Al4GaBP6 [#156] was studied in r2SCAN, where its C13 equals 48.48 GPa, its C33 equals 209.8 GPa, its C44 equals 50.69 GPa, its ν_VRH equals 0.257, its Vickers hardness (empirical model) equals 8.375 GPa and its v_L (polycrystal) equals 7.888 km/s.
Within HSE06, Ge2SiAs3 [C2/m] is found to have a high-frequency dielectric constant of 10.9, a refraction index of 3.30, a birefringence Δn of 0.407, a normal-incidence reflectance below the band gap of 0.287 and an optical polarizability of 25.7 Å³ per formula unit.